Simulation summary

r2SCAN predicts that Ti2CF2 MXene has a net moment per formula unit of 0.00 μB. r2SCAN predicts that Ba2LaGaO5 (space group Ama2) has a total magnetic moment of 0.00 μB per formula unit.